First-principles data

crystal, space group, case, functional, surface electron affinity (EA) [eV]
AgZn₂InS₄, "I4̄2m, no. 121", "(001) surface, terminated by half a plane of Zn, with 2 S beneath, from the bulk band edges", r²SCAN, 4.16